DFT results

Q: What does DFT (r2SCAN) give for MnNiCuZn (space group F-43m)?
A: The μ0M is 1.01 T and the electron spin polarisation at εF is -32 %.

Q: What does DFT (r2SCAN) give for Sc2Fe5GaB2 (space group P4/mbm)?
A: The μ0M is 0.75 T and the electron spin polarisation at εF is -40 %.

Task: estimate the r2SCAN+U result for NaCuGaF6 (space group C2/c).
Answer: μ0M 0.10 T

Task: estimate the DFT (r2SCAN) result for BaCe2AgS5 (space group I4/mcm).
Answer: μ0M 0.054 T

Q: What does DFT (r2SCAN) give for Ti2FeAl2 (space group I41/amd)?
A: The μ0M is 0.008 T and the electron spin polarisation at εF is -34 %.

Task: estimate the DFT (r2SCAN) result for Pd13Cu3 (space group Amm2).
Answer: μ0M 0.15 T and electron spin polarisation at εF -33 %

Task: estimate the r2SCAN+U result for TlNp2Br8 (space group P-1).
Answer: μ0M 0.24 T and electron spin polarisation at εF 100 %

Task: estimate the DFT (r2SCAN) result for LaCo6Zn6 (space group Immm).
Answer: μ0M 0.54 T and electron spin polarisation at εF -8 %

Q: What does r2SCAN+U give for La2CuFeO6 (space group P21/c)?
A: The μ0M is 0.30 T.

Task: estimate the DFT (r2SCAN) result for KLiPuO3 (space group P21/m).
Answer: μ0M 0.49 T

Q: What does DFT (r2SCAN) give for Ni3Cu (space group C2/m)?
A: The μ0M is 0.53 T and the electron spin polarisation at εF is -65 %.

Q: What does DFT (r2SCAN) give for Sr6MgCu (space group Amm2)?
A: The μ0M is 0.009 T.

Task: estimate the DFT (r2SCAN) result for Ce2Fe17N3 (space group R-3m).
Answer: μ0M 1.80 T and electron spin polarisation at εF -20 %

Q: What does r2SCAN+rVV10 give for KEu4S5 (space group C2/m)?
A: The μ0M is 1.22 T and the electron spin polarisation at εF is 100 %.

Q: What does r2SCAN+U give for Cs4NpF10 (space group I4/m)?
A: The μ0M is 0.033 T.

Q: What does DFT (r2SCAN) give for GdPd2Cd (space group P63/mmc)?
A: The μ0M is 1.04 T and the electron spin polarisation at εF is 5 %.

Q: What does r2SCAN+U give for Sr2LaTi2O7 (space group Cm)?
A: The μ0M is 0.074 T and the electron spin polarisation at εF is 84 %.

Task: estimate the DFT (r2SCAN) result for PuRu3B2 (space group P6/mmm).
Answer: μ0M 0.61 T and electron spin polarisation at εF 60 %

Q: What does DFT (r2SCAN) give for FePt2Cu (space group Pmmm)?
A: The μ0M is 0.86 T and the electron spin polarisation at εF is -40 %.

Q: What does DFT (r2SCAN) give for Mg2ZrFe9 (space group R-3m)?
A: The μ0M is 1.46 T and the electron spin polarisation at εF is -48 %.

Task: estimate the r2SCAN+U result for MnTi3Sn2(PO4)6 (space group R3).
Answer: μ0M 0.12 T

Q: What does DFT (r2SCAN) give for Eu3N2Cl (space group P63/mmc)?
A: The μ0M is 2.00 T and the electron spin polarisation at εF is 100 %.

Task: estimate the DFT (r2SCAN) result for Mn3CrTe4 (space group P-3m1).
Answer: μ0M 0.061 T and electron spin polarisation at εF -100 %

Experimentally, MnPt3 (Pm-3m) has a saturation magnetisation of 0.8 T (annealed, atomically ordered).
Q: What does DFT (r2SCAN) give for MnPt3 (space group P63/mmc)?
A: The μ0M is 0.85 T and the electron spin polarisation at εF is 19 %.

Task: estimate the DFT (r2SCAN) result for BiMnPa2O8 (space group I-4).
Answer: μ0M 0.29 T

Task: estimate the DFT (r2SCAN) result for SrLaIrO6 (space group P-31c).
Answer: μ0M 0.17 T and electron spin polarisation at εF 100 %

Q: What does DFT (r2SCAN) give for Ca2Ni3IrAs4 (space group P-4m2)?
A: The μ0M is 0.055 T and the electron spin polarisation at εF is -11 %.

Q: What does r2SCAN+U+rVV10 give for MnIF2 (space group C2/m)?
A: The μ0M is 0.76 T and the electron spin polarisation at εF is 0.0 %.

Task: estimate the DFT (r2SCAN) result for Ba12Au5In (space group Immm).
Answer: μ0M 0.00 T and electron spin polarisation at εF 0.0 %

Task: estimate the r2SCAN+U+rVV10 result for RbCoFe2Br8 (space group P1).
Answer: μ0M 0.19 T

Task: estimate the DFT (r2SCAN) result for Sc2TiMnSi2 (space group P-4m2).
Answer: μ0M 0.15 T and electron spin polarisation at εF -30 %

Task: estimate the r2SCAN+U result for RbPb2PuCl8 (space group P-1).
Answer: μ0M 0.14 T